Cr2 O6 Te1 in #136 by r2SCAN+U -> smallest separation ΔE_min to the next band for near-edge hole states 0.00 eV, smallest principal effective mass of holes 3.79 mₑ, hole effective mass in the heaviest direction 20.65 mₑ, vertical energy spacing from the valence band edge to the next band below 0.09 eV, magnitude of the exchange splitting of the conduction band edge 0.00 eV, splitting between the spin-up and spin-down valence band maxima 0.00 eV
Cr2O3 in R-3c by r2SCAN+U+rVV10 -> smallest separation ΔE_min to the next band for near-edge hole states 0.00 eV, smallest principal effective mass of holes 5.24 mₑ, hole effective mass in the heaviest direction 5.36 mₑ, vertical energy spacing from the valence band edge to the next band below 0.26 eV
Ir1 Ni1 O6 Sr2 in #12 by r2SCAN+U -> smallest separation ΔE_min to the next band for near-edge hole states 0.01 eV, smallest principal effective mass of holes 2.99 mₑ, hole effective mass in the heaviest direction 4.67 mₑ, vertical energy spacing from the valence band edge to the next band below 0.08 eV
chromium antimonate (CrSbO4) in #65 by r2SCAN+U -> smallest separation ΔE_min to the next band for near-edge hole states 0.74 eV, smallest principal effective mass of holes 2.10 mₑ, hole effective mass in the heaviest direction 5.02 mₑ, vertical energy spacing from the valence band edge to the next band below 1.22 eV
Br4 Mn1 Sr1 in #10 by r2SCAN+U+rVV10 -> smallest separation ΔE_min to the next band for near-edge hole states 0.00 eV, smallest principal effective mass of holes 1.42 mₑ, vertical energy spacing from the valence band edge to the next band below 0.11 eV
Br4 Li2 Mn1 in #82 by r2SCAN+U -> smallest separation ΔE_min to the next band for near-edge hole states 0.00 eV, smallest principal effective mass of holes 2.25 mₑ, hole effective mass in the heaviest direction 2.37 mₑ, vertical energy spacing from the valence band edge to the next band below 0.00 eV
Bi1 Cl2 I4 Sb1 in #12 by r2SCAN+D4 -> smallest separation ΔE_min to the next band for near-edge hole states 0.39 eV, smallest principal effective mass of holes 0.50 mₑ, hole effective mass in the heaviest direction 6.55 mₑ, vertical energy spacing from the valence band edge to the next band below 0.69 eV, average in-plane electron effective mass 0.24 mₑ
Co1 Fe1 O6 Tl2 in #146 by r2SCAN+U -> smallest separation ΔE_min to the next band for near-edge hole states 0.02 eV, smallest principal effective mass of holes 2.33 mₑ, hole effective mass in the heaviest direction 3.21 mₑ, vertical energy spacing from the valence band edge to the next band below 0.41 eV
NiMnIn2O6 in P21/c by r2SCAN+U -> smallest separation ΔE_min to the next band for near-edge hole states 0.00 eV, smallest principal effective mass of holes 1.00 mₑ, hole effective mass in the heaviest direction 11.05 mₑ, vertical energy spacing from the valence band edge to the next band below 0.16 eV, magnitude of the exchange splitting of the conduction band edge 0.48 eV, splitting between the spin-up and spin-down valence band maxima 0.64 eV